{"compound": "A-lanthanum oxide", "system": "Ge_La–Si_La", "method": "DFT-HSE06", "remark": "some electrons of Ge_La–Si_La(-4) may be the host's own; Ge_La–Si_La(-4) may not be converged; the host may rearrange around Ge_La–Si_La(-4)", "transition level above valence band (-2/-4) [eV]": 5.24, "transition level below conduction band (-2/-4) [eV]": 0.07}
{"compound": "Na2CaP2S6·8H2O", "space_group": "C2/c, No. 15", "system": "F_O", "method": "DD-RSH-CAM", "transition level above valence band (+1/-1) [eV]": 3.25, "transition level below conduction band (+1/-1) [eV]": 2.76}
{"compound": "wurtsalt N2ZnZr", "system": "Co_Zr", "method": "DFT-HSE06", "transition level above valence band (+3/-1) [eV]": 0.39, "transition level below conduction band (+3/-1) [eV]": 2.82, "transition level above valence band (-1/-2) [eV]": 0.91, "transition level below conduction band (-1/-2) [eV]": 2.29}
{"compound": "calcium arsenide Ca4As3", "space_group": "Pbam, No. 55", "system": "S_As, crystallographic site 8i, (x, y, z) = (0.16, 0.18, 0.23)", "method": "DFT-HSE06", "remark": "further charges may be stable", "transition level above valence band (+1/0) [eV]": 1.04, "transition level below conduction band (+1/0) [eV]": 0.08}